{"compound": "tetragonal CSi9", "space_group": "I-4m2", "method": "PET-OMAD-S (machine-learned potential)", "cell volume (20 atoms) [Å³]": 355.5}
{"compound": "IrCo12Ga2Sn", "space_group": "P4/mmm", "method": "GGA-PBE", "volume of the unit cell (16 atoms) [Å³]": 191.2, "volume per atom [Å³]": 11.95}
{"compound": "MnCr2O4", "space_group": "C2/m", "method": "GGA-PBEsol", "unit-cell volume [Å³]": 144.7, "number of formula units Z": 2}
{"compound": "rhombohedral Hf4K2O9", "space_group": "R-3m", "method": "r²SCAN", "cell volume (hexagonal axes) [Å³]": 680.4, "number of atoms in the cell": 45}
{"compound": "rock-salt TaC", "space_group": "Fm-3m", "method": "GGA-PBEsol", "unit-cell volume [Å³]": 87.74, "number of formula units Z": 4}
{"compound": "La6WO12", "space_group": "R-3", "method": "GGA-PBEsol", "unit cell volume (hexagonal axes) [Å³]": 891.5, "number of formula units Z": 3, "volume per atom [Å³]": 15.64}
{"compound": "monoclinic TaGa2Se5", "space_group": "Pc", "method": "r²SCAN+rVV10", "unit cell volume [Å³]": 811.2, "number of atoms in the cell": 32}
{"compound": "hexagonal AlGaIn2S6", "space_group": "P-6m2", "method": "GGA-PBE", "conventional cell volume [Å³]": 215.8, "number of atoms in the cell": 10, "volume per atom [Å³]": 21.58}
{"compound": "Mg2Zn", "space_group": "Fm-3m", "method": "PET-MAD-S 1.6 (machine-learned potential)", "volume of the conventional unit cell (Z = 4) [Å³]": 266.1}
{"compound": "Ag2SnS2Te", "space_group": "Cmc21", "method": "r²SCANh", "unit cell volume [Å³]": 654.1, "number of atoms in the cell": 24}
{"compound": "CuGaSnSe4", "space_group": "I-4", "method": "r²SCAN+rVV10", "unit cell volume (Z = 2) [Å³]": 343.6}
{"compound": "tetragonal Ga5Sb2As3", "space_group": "I-4m2", "method": "PET-OMat-S (machine-learned potential)", "unit cell volume (20 atoms) [Å³]": 524.5}
{"compound": "monoclinic TiHfO4", "space_group": "P21/c", "method": "r²SCAN", "conventional cell volume (24 atoms) [Å³]": 271.9}
{"compound": "monoclinic Pb4S3O", "space_group": "Pm", "method": "rVV10", "cell volume (8 atoms) [Å³]": 212.1}
{"compound": "tetragonal In2Au4AsBi", "space_group": "I4/mmm", "method": "HSE", "remark": "doubtful: it relaxed to a cell whose proportions differ from the given one's by over 8%", "unit cell volume (Z = 2) [Å³]": 363.4}
{"compound": "rhombohedral AgZn3Ba2", "space_group": "R-3m", "method": "SevenNet-l3i5 (machine-learned potential)", "unit cell volume (hexagonal axes, Z = 3) [Å³]": 468.3, "volume per atom [Å³]": 26.02}
{"compound": "rhombohedral BiLa2I2", "space_group": "R-3m", "method": "r²SCAN+rVV10", "unit cell volume (hexagonal axes, Z = 3) [Å³]": 600.8}
{"compound": "tetragonal Al4NPAs2", "space_group": "I-4", "method": "MACE-MPA-0+D3(BJ) (machine-learned potential)", "unit cell volume [Å³]": 291.0, "number of atoms in the cell": 16}
{"compound": "CsNbO3", "space_group": "P-1", "method": "r²SCAN", "unit cell volume [Å³]": 382.4, "number of atoms in the cell": 20}
{"compound": "monoclinic RhLaSi2", "space_group": "P21/m", "method": "r²SCAN", "conventional cell volume [Å³]": 153.1, "number of formula units Z": 2}
{"compound": "monoclinic PbSn2Si", "space_group": "P21/m", "method": "r²SCAN", "unit cell volume (Z = 2) [Å³]": 260.2}
{"compound": "cubic Mg6Mo", "space_group": "Fm-3m", "method": "PET-OMat-S (machine-learned potential)", "cell volume V (28 atoms) [Å³]": 615.7}
{"compound": "cubic YB12", "space_group": "Fm-3m", "method": "PBEsol+SOC", "cell volume V [Å³]": 414.8, "number of formula units Z": 4}
{"compound": "ZnAl2Se4", "space_group": "I-4", "method": "HSE06+D3", "conventional cell volume [Å³]": 322.1, "number of atoms in the cell": 14}